First-principles data

At the r2SCAN+D3(BJ) level, the (010) surface plane of BaMgAl₂Si (space group Imm2, #44) (9.2 Å film) (remark: doubtful) shows a density of states N(E) averaged over approximately EF ± 0.2 eV of 0.569 states/eV per atom.

According to r2SCAN+rVV10, C₂₂H₈F₈ (space group P1̄, #2) has an energy separation between the two highest valence bands of 0.31 eV.

According to r²SCAN, BaB2Se6 (space group Cmce) (at 300 K) has a lattice thermal conductivity along the a axis within a single 100 nm grain of 0.59 W/(m K), a phonon thermal conductivity in the b direction inside one 100 nm grain of 0.62 W/(m K) and a c-axis lattice thermal conductivity of a single 100 nm grain of 0.14 W/(m K).

At the r2SCAN+rVV10 level, a-Si₉₅H₅ (at.%, mass density 2.312 g cm⁻³) (remark: a learned potential made the glass) shows a minimum thermal conductivity at 300 K (Cahill-Pohl model) of 1.1 W/(m K), a Cahill–Pohl κ_min in the high-temperature limit of 1.3 W/(m K), a longitudinal acoustic (LA) sound velocity vLA of 7.70 km/s and a transverse elastic wave velocity of 4.40 km/s.

According to r²SCAN, LuZrGe₄ (space group Amm2, #38) has an unsigned quadrupole coupling constant (QCC) of Zr of 6.72 MHz and a position of the highest-frequency peak in the zirconium NQR spectrum of 1.85 MHz.

At the r²SCAN level, SrCo₃As₂ (space group P1̄, #2) shows a Co 3d orbital occupancy per atom of 7.8, a normalized first moment of the occupied Co 3d projected density of states about EF of -2.48 eV, an As 4s orbital occupancy per atom of 1.7, a normalized first moment of the occupied As 4s projected density of states about EF of -11.75 eV, an As 4p orbital occupancy per atom of 4.2 and a normalized first moment of the occupied As 4p projected density of states about EF of -3.88 eV.

At the PBEsol+DMFT at 600 K with a fixed double counting, paramagnetic level, MgCrRu₂ (space group Fm3̄m, #225) (double counting: fixed, bands: pbesol, kelvin: 600) shows a band gap of the paramagnetic state from DMFT of 0.0 eV, an effective mass enhancement from dynamical mean-field theory of 1.30, a DMFT-calculated electronic heat capacity coefficient per f.u. of 6.7 mJ/(mol K²), a maximum persistent local magnetic moment along one axis in the paramagnetic state (DMFT) of 0.40 μB and a largest instantaneous local magnetic moment along one axis from DMFT of 2.08 μB.

At the r²SCAN level, SrAlGeH (space group P3m1) (remark: signs depend on the cell's orientation) shows an e15 coefficient of 0.04 C/m2, an e22 coefficient of 0.26 C/m2, an e31 coefficient of -0.16 C/m2 and an e33 coefficient of -0.60 C/m2.

At the GGA-PBEsol level, VS2 (space group Pa-3) (on the lattice of MnS2) shows a lowest optical-branch frequency at the BZ center (negative for an imaginary mode) of -226.5 cm⁻¹.

According to r²SCAN, MnBe₃ (space group R3̄m, #166) has a maximum magnetic moment on an individual atom of 3.50 μB, a magnetization of 0.00 T, an absolute spin polarisation at the Fermi level of 0.00 % and an E(lowest non-FM order) − E(FM) of -145 meV per magnetic atom.

According to r²SCAN, the (110) surface plane of CaAuBi (space group F4̄3m, #216) (4.8 Å film) has a γ_surf of 0.67 J/m^2.

At the HSE06+D3(BJ) level, LuGeTe₃ (space group P3̄1m, #162) shows a calculated VBM–CBM gap of 0.95 eV.

At the HSE level, La on Zr's site next to Sr on Hf's site in HfZrO4 (space group Pc) (an ordered alloy) (remark: the host may rearrange around La_Zr–Sr_Hf(+1)) shows a (+/0) charge transition level above the VBM of 0.61 eV and a (+/0) charge transition level below the CBM of 4.97 eV.

According to r2SCAN+U+rVV10, SrMnInCl5 (space group C2/c) has a TCW of -1.5 K.

At the r2SCAN+rVV10 with HSE06 band edges level, the S self-interstitial in Cd₅TeS₄ (space group I4̄m2, #119) shows a (+/0) charge transition level above the VBM of 0.24 eV and a (+/0) charge transition level below the CBM of 1.15 eV.

According to HSE, a Cr-for-Zn substitution in B3 zinc(II) oxide (remark: further charges may be stable) has a (2+/+) charge transition level above the VBM of 1.40 eV and a (2+/+) charge transition level below the CBM of 1.00 eV.